Calculated properties

formula & symmetry & functional & electronic density of states near the Fermi level (within about 0.2 eV) [states/eV per atom] & Fermi-surface average of vF [10⁵ m/s] \\
\hline
RuNb2Ta & F-43m, no. 216 & DFT-HSE06 & 0.549 & 5.344 \\